| formula | space group | case | theory | remark | result |
|---|---|---|---|---|---|
| MnHfAs2O8 | I-4m2 | - | PBEsol+DMFT | not the ground state | largest lasting moment of a d shell in the paramagnet 4.855 μB; largest instantaneous moment of a d shell 4.870 μB |
| TiIn3C3 | P6_3/mmc | - | PBEsol+DMFT | - | largest lasting moment of a d shell in the paramagnet 0.277 μB; largest instantaneous moment of a d shell 1.539 μB; mass enhancement of the quasiparticles 1.183 |
| Ca3Ir2Ge4 | C2/m | Fe substituting for Ir, 1 in 8 | PBEsol+DMFT | - | largest lasting moment of a d shell in the paramagnet 0.606 μB; largest instantaneous moment of a d shell 1.839 μB |
| NbSi5C6 | P3m1 | - | PBEsol+DMFT | - | largest lasting moment of a d shell in the paramagnet 0.212 μB; largest instantaneous moment of a d shell 1.641 μB; mass enhancement of the quasiparticles 1.101 |
| CrRh | Pm-3m | - | PBEsol+DMFT | - | largest lasting moment of a d shell in the paramagnet 3.337 μB; largest instantaneous moment of a d shell 3.627 μB |
| Mn3PtC | P-4m2 | using the Mn3PtN cell parameters | PBEsol+DMFT | - | largest lasting moment of a d shell in the paramagnet 2.476 μB; largest instantaneous moment of a d shell 2.961 μB |
| LiRuPb2O6 | P21/c | - | PBEsol+DMFT | - | largest lasting moment of a d shell in the paramagnet 0.921 μB; largest instantaneous moment of a d shell 1.793 μB |
| Nb3SeS8 | C2/m | - | PBEsol+DMFT | - | largest lasting moment of a d shell in the paramagnet 0.298 μB; largest instantaneous moment of a d shell 1.692 μB; mass enhancement of the quasiparticles 1.200 |
| BaMnZnF6 | P312 | - | PBEsol+DMFT | - | largest lasting moment of a d shell in the paramagnet 4.921 μB; largest instantaneous moment of a d shell 4.928 μB |
| SrFeO6I | P312 | - | PBEsol+DMFT | not the ground state | largest lasting moment of a d shell in the paramagnet 4.710 μB; largest instantaneous moment of a d shell 4.737 μB |
| TiPtS2Se2 | C2/m | - | PBEsol+DMFT | - | largest lasting moment of a d shell in the paramagnet 0.000 μB; largest instantaneous moment of a d shell 1.437 μB |
| MnPtNi2N | P4/mmm | - | PBEsol+DMFT | - | largest lasting moment of a d shell in the paramagnet 3.511 μB; largest instantaneous moment of a d shell 3.690 μB |
| Mn3Pt7 | C2/m | -1% uniaxial strain along [010] | PBEsol+DMFT | - | largest lasting moment of a d shell in the paramagnet 3.936 μB; largest instantaneous moment of a d shell 4.040 μB |
| potassium copper fluoride (KCuF3) | Pm-3m | chlorine on the fluorine site, 4.17% Cl-doped | PBEsol+DMFT | - | largest lasting moment of a d shell in the paramagnet 0.962 μB; largest instantaneous moment of a d shell 0.983 μB |
| AlB2-type yttrium diboride | - | chromium on the yttrium site, 1 out of 8 | PBEsol+DMFT | - | largest lasting moment of a d shell in the paramagnet 1.013 μB; largest instantaneous moment of a d shell 2.303 μB |
| MnAgCuAl | F-43m | (001) plane strained biaxially by -1% | PBEsol+DMFT | - | largest lasting moment of a d shell in the paramagnet 3.478 μB; largest instantaneous moment of a d shell 3.618 μB |